Calculated properties

LiNi2IO6 (R3, rhombohedral) was studied in r2SCAN+rVV10 (remark: doubtful), where its hole mass (harmonic mean over directions) equals 3.154 m_e.
Within HLE17, InSe3 (P1, triclinic) (remark: doubtful) is found to have a hole mass (harmonic mean over directions) of 1.231 m_e.
Within r²SCAN, Cs2Ba2BiSb (P-4m2) (remark: doubtful) is found to have a hole mass (harmonic mean over directions) of 1.082 m_e.
Within GGA-PBEsol, BaBiCuTe3 (Cmcm, orthorhombic) (remark: doubtful) is found to have a hole mass (harmonic mean over directions) of 0.612 m_e.
Y2PbTe4 (C2/m, monoclinic) was studied in r²SCAN, where its hole mass (harmonic mean over directions) equals 0.516 m_e.
hexagonal Ge2Bi2Te5 (P-3m1) (-1.6% biaxial strain in the (0001) plane) was studied in GGA-PBEsol, where its hole mass (harmonic mean over directions) equals 0.150 m_e.
Within LDA, Nb2W2O11 (R-3m, rhombohedral) (remark: doubtful) is found to have a hole mass (harmonic mean over directions) of 2.487 m_e.
ScAl3BN5 (R3m) was studied in GGA-PBEsol, where its hole mass (harmonic mean over directions) equals 0.742 m_e.
Within LAK, chalcopyrite MgSiN2 (+2.4% (001) biaxial strain, out-of-plane dimension fixed) is found to have a hole mass (harmonic mean over directions) of 1.543 m_e, an energy relative to the unstrained cell of 15.48 meV/atom and a mean in-plane stress, positive in tension of 9.353 GPa.
NaLaSn2O6 (P4/mmm, tetragonal) was studied in SCAN (remark: doubtful), where its hole mass (harmonic mean over directions) equals 2.026 m_e.
Within HISS, Hg4S3Te (Pmn21) is found to have a hole mass (harmonic mean over directions) of 0.166 m_e.
Within r²SCAN, K2AlRhSeS3 (Cm, monoclinic) ((1,1) superlattice) (remark: doubtful) is found to have a hole mass (harmonic mean over directions) of 1.213 m_e.